* Ir2CaB2 (space group Fddd, No. 70), n-type conduction: HSE06 + spin-orbit coupling thermoelectric power at 900 K and a carrier density of 1e+18 cm⁻³ 21 μV/K, thermoelectric power at 900 K and a carrier density of 1e+19 cm⁻³ 21 μV/K, thermoelectric power at 900 K and a carrier density of 1e+20 cm⁻³ 19 μV/K, thermoelectric power at 900 K and a carrier density of 1e+21 cm⁻³ 3 μV/K